With DFT (PBEsol), we obtain for FeCoPtNi5 (P4/mmm, #123) a lattice parameter along the a axis of 3.551 Å and a c-axis lattice parameter of 7.086 Å.

Calculations on a substitutional Pb impurity at the Ga site (Pb_Ga) (site 1 of 3) in Ga3Al5P8 (R3m, #160) (1 in every 9 substituted) with r2SCAN meta-GGA yield a lattice parameter along the a axis of 3.890 Å, a c-axis lattice parameter of 76.27 Å, a mean distance between the dopant and its 4 nearest neighbours of 2.667 Å and a volume change per atom of 1.804 %.

With r2SCAN meta-GGA, we obtain for CaRu2S5O (Cm, #8) (-2% axial strain in the [100] direction) a lattice parameter along the a axis of 6.185 Å, a b-axis lattice constant of 10.73 Å, a c-axis lattice parameter of 4.499 Å, a theoretical density of 4.657 g/cm³, an average distance from each atom to its closest neighbor of 2.152 Å and a minimum first-shell coordination distance d_min of Ca of 2.216 Å.

With DFT (PBEsol), we obtain for Zr4W (P-1, #2) a lattice parameter along the a axis of 3.392 Å, a b-axis lattice constant of 5.771 Å, a c-axis lattice parameter of 5.773 Å, a theoretical density of 8.818 g/cm³, an average distance from each atom to its closest neighbor of 2.831 Å and an average distance between W and its 8 nearest neighbours of 2.833 Å.